Computed values

NiSnF4 (space group P-1) by r²SCAN+U -> per-atom electron population of the occupied F(2p) states 5.7, DOS-weighted average of E − E$_{VBM}$ over occupied F 2p states -4.36 eV
In(101) deposited on MoO$_{2}$(010) (tugarinovite type) by r²SCAN+rVV10 (remark: this method failed its lab check) -> interface separation energy 0.72 J/m², metal–substrate work of adhesion W$_{a}$ (not exceeding 2σ_metal) 0.72 J/m², Young–Dupré contact angle 66 deg